Computed values

r²SCAN+rVV10 run on non-crystalline C59H41 (at.%, density 1.718 g/cm³) (remark: a learned potential made the glass) finished: constant-volume specific heat (harmonic approximation, 500 K) = 1.70 kJ/(kg K), constant-volume specific heat (harmonic approximation, 600 K) = 1.94 kJ/(kg K)
r²SCAN+rVV10 run on Br2 Cl1 Hg3 Sb1 (Pm, No. 6) finished: minimum eigenvalue of the hole effective-mass tensor = 0.07 m₀, maximum eigenvalue of the hole effective-mass tensor = 3.59 m₀, hole density-of-states effective mass = 0.62 m₀, splitting between the top two valence bands at the VBM = 0.66 eV, closest approach in energy of the top valence band to the next lower band around the VBM = 0.57 eV, energy separation between the VBM and the opposite-spin valence band edge = 0.00 eV